{"compound": "K₂FeGeTe₄", "space_group": "I4̄2m", "system": "+1% strain along [001], no Poisson relaxation", "method": "r²SCAN", "lowest zone-center optical phonon frequency (negative if imaginary) [cm⁻¹]": -261.6}
{"compound": "ordered BaIn₂.₅Ga₁.₅", "space_group": "P4̄m2", "method": "r²SCAN", "barium electric field gradient (Vzz) [×10²¹ V/m²]": 3.24, "EFG asymmetry parameter η at the Ba site": 0.00, "unsigned quadrupole coupling constant (QCC) of Ba [MHz]": 18.5, "Ba NQR frequency ν_NQR (highest line) [MHz]": 9.25}
{"compound": "rubidium gold hydride RbAuH", "space_group": "Cmmm", "method": "r2SCAN+rVV10 shifted to the HSE06 gap", "n (E ∥ a, λ = 589 nm)": 2.79, "refractive index nb at 589 nm": 2.20, "refractive index along the c axis at 589 nm": 2.36}
{"compound": "non-crystalline Ta₀.₅₂Ga₀.₂₆Zn₀.₂₂O₁.₉₁", "method": "r2SCAN+rVV10", "remark": "a learned potential made the glass", "Born effective charge averaged over Ga atoms [e]": 3.24, "Born effective charge averaged over O atoms [e]": -2.30, "Born effective charge averaged over Ta atoms [e]": 5.87, "Born effective charge averaged over Zn atoms [e]": 2.29}
{"compound": "vanadium chromium carbide VCrC", "space_group": "P3m1", "method": "GGA-PBEsol", "mean atomic volume [Å3/atom]": 10}
{"compound": "Y6NiSn2", "space_group": "P-62m", "method": "r²SCAN", "n(Sn 5p) per atom summed over filled states": 3.2, "Sn 5p-band center vs. EF (occupied states) [eV]": -2.06}
{"compound": "PtPd3Se8", "space_group": "C2/m", "method": "HSE", "near-Fermi-level density of states (DOS, window half-width ≈ 0.4 eV) [states/eV per atom]": 0.257}
{"compound": "yttrium ruthenium germanide Y₃Ru₂Ge₇", "space_group": "Cmmm", "method": "r²SCAN", "product of resistivity and electron mean free path along the least favourable axis [×10⁻¹⁶ Ω m²]": 50.3}
{"compound": "intermetallic MoIrCo₂", "space_group": "P4/mmm", "system": "point defect Va_{Co}×, supercell size: 32 atoms", "method": "GGA-PBEsol", "near-Fermi-level density of states (DOS, window half-width ≈ 0.4 eV) [states/eV per atom]": 1.012, "spin polarization near the Fermi level [%]": 0.69, "net spin magnetic moment per cell [Bohr magnetons]": 2.993, "largest local spin magnetic moment μ_spin [Bohr magnetons]": 0.415}
{"compound": "Nb₂Sn₃S₂Se₈", "space_group": "P3m1", "method": "HSE", "near-Fermi-level density of states (DOS, window half-width ≈ 0.4 eV) [states/eV per atom]": 0.232}
{"compound": "Li₂Si₂O₅", "space_group": "Ccc2", "method": "r²SCAN", "remark": "signs depend on the cell's orientation", "piezoelectric tensor component e15 [C/m²]": 0.20, "piezoelectric tensor component e24 [C/m²]": 0.14, "piezoelectric tensor component e31 [C/m²]": 0.39, "piezoelectric tensor component e32 [C/m²]": 0.31, "piezoelectric tensor component e33 [C/m²]": -0.63}
{"compound": "BaCu2ZrSe4", "space_group": "I222", "method": "r2SCAN+rVV10", "selenium electric field gradient (Vzz) [×10²¹ V/m²]": 9.47, "EFG asymmetry parameter η at the Se site": 0.25}
{"compound": "intermetallic V₄Mo₃Rh", "space_group": "Pmmm", "method": "r²SCAN", "hyperbolic window width [eV]": 0.00, "average interband ε₂ between 800 and 2500 nm": 71}
{"compound": "ordered MgSn₀.₅Si₀.₅P₂", "space_group": "I4̄", "system": "point defect Va_{Si}", "method": "r2SCAN with HSE06 band edges", "zero-phonon line for hole capture in charge state -2 [eV]": 1.53, "structural relaxation energy after a defect of charge -2 captures a hole [eV]": 0.44, "mean energy of the phonons coupled to hole capture by a centre of charge -2 [meV]": 16, "HR factor S, lower limit (h⁺ capture, charge state -2)": 28.5, "classical barrier ΔEb for non-radiative hole capture in the -2 charge state [eV]": 0.66, "emission maximum assuming radiative hole capture by a center of charge -2 [eV]": 1.09}
{"compound": "intermetallic Ti₃Fe₂Pt", "space_group": "P4/mmm", "method": "DFT-LDA", "mean atomic volume [Å3/atom]": 13}
{"compound": "In3GaP3Sb", "space_group": "R3m", "method": "GGA-PBEsol", "remark": "without LO-TO splitting", "top zone-centre optical mode [cm⁻¹]": 346}
{"compound": "barium strontium silver oxide Ba₂SrAg₃O₆", "space_group": "P4/mmm", "method": "r²SCAN", "average interband ε₂ between 800 and 2500 nm": 3.8}
{"compound": "Al₂GeS₄", "space_group": "C2/m", "method": "r²SCAN", "shortest Al–S distance [Å]": 2.37, "shortest Ge–S distance [Å]": 2.70}
{"compound": "barium hafnium nitride BaHfN₂", "space_group": "P4/nmm", "method": "r²SCAN", "valence-band hole effective mass within the ab plane [m₀]": 0.61, "effective hole mass along the crystallographic c axis [m₀]": 3.6}
{"compound": "sodium rhodium fluoride NaRhF₅", "space_group": "C2/c", "method": "HSE", "theoretical band gap Eg [eV]": 2.5}
{"compound": "K2PbO3", "space_group": "P63/mcm", "method": "r²SCAN", "stiffness coefficient c11 [GPa]": 141, "stiffness coefficient c12 [GPa]": 56.9, "stiffness coefficient c13 [GPa]": 27.9, "stiffness coefficient c33 [GPa]": 120, "stiffness coefficient c44 [GPa]": 21.1}
{"compound": "MnIrPt14", "space_group": "Amm2", "method": "r²SCAN", "DOS at the Fermi level (SOC included) [per eV per atom]": 1.38, "cohesive energy Ec including the spin-orbit interaction [eV per atom]": 5.18}
{"compound": "barium aluminum arsenide BaAl₂As₂", "space_group": "P2₁/c", "method": "r2SCAN+rVV10 and r2SCAN", "centre of the most intense infrared absorption band [cm⁻¹]": 215, "IR intensity of the most intense mode [km/mol]": 267, "total IR intensity [km/mol]": 1438, "highest LO frequency of the IR-active modes [cm⁻¹]": 384}
{"compound": "indium telluride In₃Te", "space_group": "Imma", "method": "r2SCAN+rVV10", "DOS at the Fermi level (SOC included) [per eV per atom]": 0.36}